We ran SevenNet-0 (machine-learned potential) on HfCoNiSi2 (I-4m2) and found that its unit cell volume (Z = 2) is 135.2 Å³.
We ran DFT (r2SCAN) on tetragonal Fe4MnB2P (No. 140) and found that its unit cell volume is 312.0 Å³ and its number of formula units Z is 4.
When Ni8Rh2Ge (C2/m) is calculated with DFT (r2SCAN), the volume of the conventional unit cell (Z = 2) is 251.2 Å³.
When orthorhombic SrGeSn2O6 (No. 44) is calculated with MACE-MPA-0 (machine-learned potential), the conventional cell volume is 279.2 Å³, the number of formula units Z is 2 and the volume per atom is 13.96 Å³.
When cubic MoNaCs2F6 (No. 225) is calculated with CHGNet 0.3.0 (machine-learned potential), the conventional cell volume is 742.3 Å³ and the number of atoms in the cell is 40.
We ran DFT (r2SCAN) on Hf4WSi5 (R-3m) and found that its cell volume (hexagonal axes, Z = 3) is 549.4 Å³.
When hexagonal Fe2Gd2I (No. 194) is calculated with DFT (r2SCAN), the unit cell volume is 247.6 Å³, the number of atoms in the cell is 10 and the volume per atom is 24.76 Å³.
We ran DFT-PBEsol on monoclinic Zn4BeSe4Te (No. 8) and found that its unit cell volume (Z = 2) is 443.2 Å³ and its volume per atom is 22.16 Å³.
When orthorhombic Au4RbCs3O4 (No. 44) is calculated with MACE-MPA-0 (machine-learned potential), the unit cell volume is 666.2 Å³ and the number of atoms in the cell is 24.
When rhombohedral Al2MnB6 (No. 166) is calculated with DFT-PBEsol, the conventional cell volume (hexagonal axes, 27 atoms) is 214.4 Å³.
We ran DFT (r2SCAN) on trigonal Ta5ZrC3 (No. 157) and found that its conventional cell volume (Z = 1) is 128.5 Å³.
When Ba2AlTaO6 (Fm-3m) is calculated with DFT (r2SCAN), the unit-cell volume is 507.0 Å³, the number of atoms in the cell is 40 and the volume per atom is 12.67 Å³.
We ran GFN1-xTB (tight binding) on Si3C5 (P-43m) and found that its volume of the unit cell is 77.22 Å³ and its number of formula units Z is 1.
When LiNbO3-type SnZnO3 is calculated with DFT-PBEsol, the volume of the unit cell (hexagonal axes) is 338.0 Å³, the number of atoms in the cell is 30 and the volume per atom is 11.27 Å³.
When tetragonal Pt2BaP (No. 141) is calculated with DFT (r2SCAN), the unit cell volume is 418.6 Å³ and the number of formula units Z is 4.
We ran SevenNet-0 (machine-learned potential) on rhombohedral Al4CdSb4S (No. 160) and found that its volume of the unit cell (hexagonal axes, 30 atoms) is 883.0 Å³.
We ran r2SCAN+rVV10 on rhombohedral TlFrBr2 (No. 166) and found that its unit cell volume (hexagonal axes) is 508.0 Å³, its number of atoms in the cell is 12 and its volume per atom is 42.33 Å³.
We ran r2SCAN+rVV10 on monoclinic PdBa2P3 (No. 14) and found that its volume of the unit cell is 595.4 Å³, its number of formula units Z is 4 and its volume per atom is 24.81 Å³.
We ran r2SCAN+rVV10 on monoclinic Sr5P8 (No. 12) and found that its conventional cell volume (Z = 2) is 665.3 Å³ and its volume per atom is 25.59 Å³.
We ran HSE06+D3 on orthorhombic GaAlS2Se (No. 36) and found that its volume of the unit cell is 417.4 Å³ and its number of atoms in the cell is 20.
We ran DFT (r2SCAN) on wulfenite (MoPbO4) and found that its cell volume is 359.0 Å³, its number of atoms in the cell is 24 and its volume per atom is 14.96 Å³.
When triclinic ZnAs2F12 (No. 2) is calculated with rVV10, the unit cell volume is 186.5 Å³ and the number of formula units Z is 1.
When SrRu2Te5 (C2/c) is calculated with DFT (r2SCAN), the cell volume V (Z = 8) is 1761 Å³.
We ran r2SCAN+SOC on orthorhombic Ga4HgZnPd2La2 (No. 21) and found that its volume of the conventional unit cell is 404.2 Å³ and its number of atoms in the cell is 20.
When orthorhombic AlGaZn2Li (No. 22) is calculated with DFT-PBEsol, the unit cell volume is 343.1 Å³ and the number of atoms in the cell is 20.
We ran optB88-vdW on monoclinic Bi2Se3 (No. 11) and found that its cell volume V is 312.3 Å³, its number of formula units Z is 2 and its volume per atom is 31.23 Å³.
When pyrite PtP2 is calculated with optB88-vdW, the volume of the unit cell (12 atoms) is 193.7 Å³.
When tetragonal MgSnO2 (No. 99) is calculated with rev-vdW-DF2, the cell volume V (Z = 3) is 210.9 Å³.
We ran DFT-PBEsol on hexagonal Ba6Zn6Ge3Sn2Si (No. 189) and found that its volume of the conventional unit cell (18 atoms) is 503.1 Å³.
When orthorhombic Mo2NbTa (No. 35) is calculated with PET-OMAD-S (machine-learned potential), the cell volume is 131.1 Å³ and the number of formula units Z is 2.
When SrCaGaSn (Amm2) is calculated with DFT (r2SCAN), the conventional cell volume is 245.8 Å³ and the number of formula units Z is 2.
We ran DFT-PBE on PrRh2Ge2 (I4/mmm) and found that its unit-cell volume (10 atoms) is 186.0 Å³.